DFT results

## ordered BeGeAs1.5P0.5 [C2]
DFT (r2SCAN) results
BTE-calculated LTC along the a axis at 300 K using r2SCAN: 40.49 W/(m·K)
component of the lattice thermal conductivity tensor along b at 300 K (DFT-r2SCAN, BTE): 41.74 W/(m·K)
κ_L,c(300 K) from DFT (r2SCAN) + phonon BTE: 41.20 W/(m·K)
thermal-conductivity-weighted median phonon mean free path at 300 K from r2SCAN BTE calculations: 298.6 nm
r2SCAN-BTE orientationally averaged lattice thermal conductivity at 300 K in the isotopically pure limit: 44.93 W/(m·K)
four-phonon contribution to the total scattering rate of heat-carrying phonons at 300 K (r2SCAN): 5.34 %